DFT results

| Compound | Space group | System | Theory | Remark | Result |
|---|---|---|---|---|---|
| Li3N-type trisodium nitride | - | - | r2SCAN meta-GGA | - | σ_abs/V for a small spherical nanoparticle in water at λ = 400–700 nm 17 μm²/μm³; σ_abs/V for a small spherical nanoparticle in water at λ = 700–1350 nm 7.0 μm²/μm³ |
| NpTe2 | P4/nmm | - | r2SCAN meta-GGA | - | DOS within ~0.2 eV of E_F 0.253 states/eV per atom; spin polarisation in the vicinity of the Fermi level 39.38 %; maximum local spin moment 3.897 Bohr magnetons |
| V6MnCo | Cmmm | - | r2SCAN meta-GGA | - | a-axis lattice constant 5.806 Å; unit-cell parameter b 17.41 Å; lattice constant c 5.806 Å; density 7.120 g/cc; mean nearest-neighbor separation 2.504 Å; minimum first-shell distance around V 2.493 Å |
| KNa2Sc2TiSe6 | P-1 | - | r2SCAN meta-GGA | the magnetic order is undecided | magnetization M 0.1 μB/atom |
| La3Zn2Ga4 | C2/m | - | r2SCAN meta-GGA | - | V_zz at the Zn nucleus 7.79 ×10²¹ V/m²; Zn-site field-gradient asymmetry parameter 0.02; Zn NQCC (absolute value) 23.0 MHz; frequency of the uppermost Zn NQR line 6.89 MHz |
| Tl3DyTm2Se6 | C2/m | - | r²SCAN+rVV10 | - | cell volume per atom 28 A^3/atom |
| CuAlS2 | P-4m2 | - | r²SCAN with HSE06 band edges | - | p-type pinning level above the valence band edge -0.34 eV; n-type doping limit below the CBM 1.24 eV |
| PdUS2 | P2_1/c | - | r2SCAN meta-GGA | - | E_f -1.3 eV atom⁻¹ |
| Ba2AgAu6Si | R-3m | - | r2SCAN meta-GGA | - | E_f -0.5 eV atom⁻¹ |
| CsReO2F4 | P-42_1m | - | r²SCAN+rVV10 | - | hole effective mass along the c axis 17 m_e |
| Al3BP2As2 | Pmm2 | - | DFT (PBEsol) | - | polycrystalline longitudinal sound velocity 6.904 km s⁻¹; polycrystalline shear wave velocity 3.891 km s⁻¹; Debye temperature from elastic wave velocities 481.1 K |
| Ti2PtCu | P4/mmm | - | r2SCAN meta-GGA | - | unscreened plasma frequency 5.08 eV; Fermi-surface rms average of v_F 4.15 ×10⁵ m/s; ρλ 8.44 ×10⁻¹⁶ Ω m²; ω_p,min 5.00 eV; largest principal value of ω_p 5.26 eV; ρλ product along the best axis 8.23 ×10⁻¹⁶ Ω m² |
| NiB/O-terminated diamond(111) metal-semiconductor junction | - | - | r2SCAN meta-GGA | - | energy per unit interface area -3.91 J m-2 |
| yttrium triformate | R3m | - | r2SCAN meta-GGA | - | position of the strongest Raman peak 3066 cm⁻¹; strongest Raman peak area as % of total spectral area 29; Raman efficiency (strongest line) 100 ×10⁻⁹ per cm per sr; Raman scattering efficiency dS/dΩ summed over all modes 360 ×10⁻⁹ per cm per sr; average electronic contribution to the dielectric constant 2.96 |
| (10-10) K6HgSe4 surface | P6_3mc | top layer K, then 2 K | r²SCAN+rVV10 | - | directionally averaged tensile surface stress -0.1 N/m |
| magnesium monosulfide | Pmmn | - | r²SCAN + SOC | - | spin-orbit-induced spin splitting in the valence band 0.00 meV; spin-splitting parameter α of the valence band 0.00 eV Å; SOC-induced conduction-band spin splitting 0.00 meV; conduction-band spin-splitting constant α 0.00 eV Å |